First-principles data

| formula | space group | functional | result |
|---|---|---|---|
| monoclinic Na8Ga2O7 | P21/c | DFT (r2SCAN) | hole effective mass at 7 degrees from the crystallographic c direction 9.3 m_e; hole effective mass along b 24 m_e |
| monoclinic AgPdF6 | Cc | DFT (r2SCAN) | effective hole mass 22° away from the [10−1] direction 11 m_e; hole effective mass along b 13 m_e; effective hole mass 14° away from the [101] direction 22 m_e |
| tetragonal Sr2GdRuO6 | I4/m | DFT (r2SCAN) | hole effective mass in the ab plane 3.0 m_e |
| orthorhombic NH4NiPO4·H2O | Pmn21 | r²SCAN+U+rVV10 | hole effective mass along [001] 6.6 m_e; hole effective mass along the a axis 27 m_e |
| CaMoF6 | C2/m | r²SCAN+U | hole effective mass perpendicular to the bc plane 40 m_e |
| Al2SnSe4 | Cccm | r²SCAN+rVV10 | hole effective mass along [001] 0.32 m_e; hole effective mass along b 0.56 m_e; hole effective mass along the a axis 2.7 m_e |
| EuGe2I6 | C2/m | r²SCAN+rVV10 | hole effective mass along b 4.5 m_e |
| triclinic C10H12O4 | P-1 | r²SCAN+rVV10 | effective hole mass 25° away from the [10−1] direction 0.88 m_e; effective mass of holes at 10° to the b-axis 3.5 m_e; effective hole mass 17° away from the [111] direction 10 m_e |
| rhombohedral NaAuH2 | R-3m | DFT (r2SCAN) | hole effective mass in the ab plane 0.72 m_e; hole effective mass along [001] 6.8 m_e |
| trigonal Np2N2Se | P-3m1 | DFT (r2SCAN) | hole effective mass in the ab plane 1.1 m_e; hole effective mass along [001] 47 m_e |
| trigonal NaHgRhF6 | P-31c | DFT (r2SCAN) | hole effective mass in the ab plane 25 m_e; hole effective mass along [001] 15 m_e |
| monoclinic K2AmF7 | C2/c | DFT (r2SCAN) | hole effective mass along b 4.1 m_e; mh* (8° from a*) 48 m_e |